{"formula": "Li₂AgYBr₆", "sg": "C2, monoclinic", "xc": "r2SCAN+rVV10", "ΔEf [eV per atom]": -1.6}
{"formula": "K₅AuAs₂", "sg": "R-3m, rhombohedral", "xc": "MACE-MPA-0+D3(BJ) (machine-learned potential)", "ΔEf [eV per atom]": -0.5}
{"formula": "Ni₂AgSb", "sg": "P4/mmm, tetragonal", "xc": "DFT (PBEsol)", "ΔEf [eV per atom]": 0.0}
{"formula": "Ce₃ThPu₂N₆", "sg": "C2/m, monoclinic", "xc": "DFT (r2SCAN)", "ΔEf [eV per atom]": -1.7}